Simulation summary

HSE06+SOC gives holes in BaAgSF (P4/nmm) a Seebeck coefficient at 900 K and a carrier concentration of 1e+18 cm⁻³ of 724 μV/K, a Seebeck coefficient at 900 K and a carrier concentration of 1e+19 cm⁻³ of 525 μV/K, a Seebeck coefficient at 900 K and a carrier concentration of 1e+20 cm⁻³ of 327 μV/K and a Seebeck coefficient at 900 K and a carrier concentration of 1e+21 cm⁻³ of 132 μV/K.
r2SCAN+rVV10 gives the barium chromium nickel arsenide BaCrNiAs<sub>2</sub> (I-4m2, #119) (+1.2% isotropic strain within the (100) plane) (remark: doubtful) an atomic volume of 21.1 A^3/atom.
DFT-r2SCAN gives BaCa<sub>5</sub>Mg<sub>6</sub> intermetallic (Cmmm, #65) a R at λ = 450 nm of 59 %, a R at λ = 550 nm of 57 %, a R at λ = 633 nm of 56 % and a R at λ = 650 nm of 56 %.
r2SCAN+SOC gives hole transport in Ba<sub>2</sub>ScO<sub>3</sub>F (I4mm, #107) a peak τ-scaled power factor σS²/τ at 300 K of 8.7 ×10¹⁰ W/(m K² s), a peak τ-scaled power factor σS²/τ at 600 K of 24 ×10¹⁰ W/(m K² s) and a peak τ-scaled power factor σS²/τ at 900 K of 34 ×10¹⁰ W/(m K² s).
DFT-HSE06 gives alpha-CsCl (211) (Pm-3m, #221) (top layer CsCl, then CsCl, from the bulk band edges) a surface ionisation energy of 6.62 eV. As measured, CsCl (Pm-3m) has a surface ionisation energy of 7.71 eV (photoelectric threshold).
DFT-r2SCAN gives the zirconium manganese oxide Zr<sub>3</sub>MnO (Pm-3m, #221) (uniaxial strain ε = -2% along [110]) an electronic DOS in a window of about ±0.2 eV centered on the Fermi energy of 0.712 states/eV per atom, a spin polarisation of the electronic states near the Fermi level of -31.46 %, a largest on-site spin moment of 4.089 μB, a strain energy per atom of 3.325 meV atom⁻¹ and a σ (uniaxial, tension positive) of -2.979 GPa.
DFT-r2SCAN gives NdMgPt (P-62m) (remark: 4f levels left out) a theoretical E<sub>g</sub> (with SOC) of 0.00 eV.
r2SCAN+rVV10 predicts that AcBr3 (P63/m) has a ΔE(VB1–VB2) of 0.00 eV.